## Sr2ZnGa3 in Cm
PET-OMat-S (machine-learned potential) results
wavenumber of the lowest-lying optical phonon at the Brillouin zone centre (negative if imaginary): 62.73 cm^-1

## InAl5Sb6 in P3m1
PBEsol results
wavenumber of the lowest-lying optical phonon at the Brillouin zone centre (negative if imaginary): 26.85 cm^-1